DFT results

formula; space group; case; method; remark; result
AsRhS; P213; -; DFT-r2SCAN; -; ΔH_f -0.74 eV per atom
Ba2C6CaN6O6; R-3; Ba_Ca center; r2SCAN with HSE06 band edges; -; "zero-phonon transition energy for electron capture by the q = +1 defect 5.11 eV; relaxation energy E_rel (electron capture, initial charge +1) 1.21 eV; ⟨ħω⟩ (e⁻ capture, initial q = +1) 107 meV; classical activation energy for non-radiative electron capture by a centre of charge +1 3.15 eV; photoluminescence peak energy for radiative recombination of a conduction-band electron with the defect in charge state +1 3.90 eV; FWHM at 300 K of the luminescence from electron capture by a centre of charge +1 0.86 eV"
Mg5Ag4Zn; P4/mmm; -; DFT-r2SCAN; -; "plasma frequency ω_p 7.45 eV; root-mean-square Fermi velocity 12.0 ×10⁵ m/s; ρ_0λ product 11.0 ×10⁻¹⁶ Ω m²; lowest plasma frequency ω_p 6.96 eV; Drude plasma energy (maximum over directions) 7.68 eV; ρ × λ (best axis) 10.4 ×10⁻¹⁶ Ω m²"
HfLaOY2; P4/mmm; -; SevenNet-0 (machine-learned potential); doubtful: it relaxed to a cell whose proportions differ from the given one's by over 8%; incompressibility 63 GPa